Computed values

With r2SCAN meta-GGA, we obtain for orthorhombic Sr2Pt4In3 in Cmce a CIE L* of 78, a CIELAB a* of 4, a b* of 5 and a C* value in CIELAB color space of 7.